First-principles data

HSE06 gives ZnHgSe2 (P3m1) (on the lattice of HgZnS2) (remark: without LO-TO splitting) a top optical phonon of 269 cm⁻¹.
r2SCAN with HSE06 band edges gives Si on Sb's site in BiSnSbO6 (P-31c) (remark: further charges may be stable) a unpaired electrons (charge 0) of 1 and a unpaired electrons (charge -1) of 0.00.
r2SCAN with HSE06 band edges predicts that TiNi3 on Si(001) (remark: this method failed its lab check) has an electron barrier of 0.38 eV and a hole barrier of 0.74 eV.
r²SCAN predicts that MgThAsN (R-3m) has a quadrupole coupling size (Mg) of 4.52 MHz, a highest NQR line (Mg) of 1.36 MHz, a field gradient Vzz (As) of 4.84 ×10²¹ V/m², a field gradient's asymmetry (As) of 0.00, a quadrupole coupling size (As) of 36.4 MHz and a highest NQR line (As) of 18.2 MHz.
r²SCAN gives Cd2GeSiP4 (I-4) a static permittivity of 12.7.
r²SCAN predicts that PdO2F (C2221) has a lattice constant b of 6.443 Å, a lattice constant c of 5.064 Å, a density of 5.685 g/cm³ and a mean distance to the nearest neighbour of 1.672 Å.
LAK gives Al3Be12Mg12Si22P47 (P1) a volume of 19.1 Å³ per atom.
r²SCAN predicts that Nb6Ta3Ti (P21/m) has a mean Bader basin volume (Ti) of 12.3 Å³, a mean Bader basin volume (Ta) of 19.1 Å³ and a mean Bader basin volume (Nb) of 18.3 Å³.
r2SCAN+SOC gives electrons in HfBa6O8 (Fm-3m) a highest power factor over relaxation time (300 K) of 8.2 ×10¹⁰ W/(m K² s), a highest power factor over relaxation time (600 K) of 26 ×10¹⁰ W/(m K² s) and a highest power factor over relaxation time (900 K) of 49 ×10¹⁰ W/(m K² s).
r2SCAN+rVV10 gives HfBaSeS2 (P4/mmm) a mean Bader basin volume (Ba) of 27.9 Å³, a mean Bader basin volume (Hf) of 12.0 Å³, a mean Bader basin volume (Se) of 31.8 Å³ and a mean Bader basin volume (S) of 28.6 Å³.
r2SCAN+rVV10 predicts that NpAuCsTe3 (Cmcm) has a mean Bader basin volume (Cs) of 37.8 Å³, a mean Bader basin volume (Au) of 26.2 Å³, a mean Bader basin volume (Np) of 21.8 Å³ and a mean Bader basin volume (Te) of 41.4 Å³.
r2SCAN+rVV10 predicts that C26H30Co2N16O6 (P-1) has an electrons per atom (filled shells, N 2p) of 3.1, a band centre from the valence band top (filled shells, N 2p) of -5.69 eV, an electrons per atom (filled shells, H 1s) of 0.6 and a band centre from the valence band top (filled shells, H 1s) of -6.85 eV.